vdW-DF-C09 run on VS3 [Cmcm] (remark: not the ground state; doubtful: a missing or small moment may come from starting with too little spin, or none) finished: density of states within about 0.2 eV of the Fermi level = 0.545 states/eV per atom
DFT (r2SCAN) run on Zr4Fe2N [#227] finished: net magnetic moment = 0.00 μB per atom
DFT (r2SCAN) run on α-ThSi2-type LaSi2 finished: ratio of the second-greatest to the greatest of the three principal plasma energies = 1, share of sunlight that a flat surface absorbs = 40 %, transmittance of daylight through a film 10 nm thick = 28 %, plasmonic quality −ε1/ε2 at 633 nm = 0.19, reflectance at 633 nm = 55 %, contrast of the reflectance between polarisations at 633 nm = 8 points
DFT-PBEsol run on Pb2SSe [I41/amd], at 1 GPa finished: lowest optical phonon at the zone centre (negative if imaginary) = 37.16 cm⁻¹